PbCdHgSn2S5 (space group No. 107); DFT (PBE); conventional cell volume 482.8 Å³; number of formula units Z 2
Li3Al2 (space group No. 166); DFT (PBEsol); conventional cell volume (hexagonal axes, 15 atoms) 238.2 Å³; volume per atom 15.88 Å³
Bi2RuO7 (space group Ima2); r2SCAN+rVV10; conventional cell volume 610.4 Å³; number of formula units Z 4
Nb4MnC2S4 (space group No. 10); DFT (PBEsol); conventional cell volume 152.5 Å³; number of atoms in the cell 11
Cs2Rb2PtH4 (space group No. 139); r2SCAN+rVV10; conventional cell volume (Z = 2) 470.9 Å³
Ge2Sb2Se5 (space group No. 8); PET-MAD-S 1.6 (machine-learned potential); conventional cell volume 485.6 Å³; number of formula units Z 2
GaAlB2As4 (space group No. 38); r2SCAN meta-GGA; conventional cell volume 288.6 Å³; number of formula units Z 2
Ca2Sc3Se6 (space group No. 12); r2SCAN meta-GGA; conventional cell volume (22 atoms) 536.7 Å³; volume per atom 24.40 Å³
LiHg2TlSe2S2 (space group C2); r2SCAN meta-GGA; conventional cell volume (Z = 2) 425.3 Å³; volume per atom 26.58 Å³
Zn2Be3Te5 (space group No. 4); r2SCAN meta-GGA; conventional cell volume (Z = 2) 497.0 Å³
TiMoSi4 (space group No. 22); r2SCAN+SOC; conventional cell volume (24 atoms) 327.9 Å³
BaScP (space group No. 129); PET-MAD-S 1.6 (machine-learned potential); conventional cell volume (6 atoms) 189.8 Å³
ordered AlSb0.75As0.25 (space group No. 215); PET-OMat-S (machine-learned potential); conventional cell volume (8 atoms) 227.7 Å³
stannite-type Cu2HgGeS4; SevenNet-0 (machine-learned potential); conventional cell volume (Z = 2) 327.5 Å³
CuZnGaSe3 (space group Cm); HSE06 hybrid DFT; conventional cell volume (12 atoms) 270.4 Å³
Ag2GaSbSe4 (space group I-4); r2SCAN+rVV10; conventional cell volume 438.9 Å³; number of atoms in the cell 16; volume per atom 27.43 Å³